Simulation summary

| Crystal | Symmetry | Theory | Remark | Result |
|---|---|---|---|---|
| tetragonal SrIn$_2$Ga$_2$ intermetallic | I4/mmm | r2SCAN meta-GGA | - | plasma energy ħω_p 4.38 eV; r.m.s. Fermi speed 9.26 ×10⁵ m/s; ρλ 25.5 ×10⁻¹⁶ Ω m²; ħω_p,min 3.00 eV; largest intraband plasma frequency 4.93 eV; ρλ along the most favorable axis 20.9 ×10⁻¹⁶ Ω m² |
| rhombohedral ordered ZnS$_{0.4}$Te$_{0.6}$ | R3m | Stillinger-Weber (force field) | without LO-TO splitting | maximum zone-center phonon frequency (no LO-TO splitting) 413 cm⁻¹ |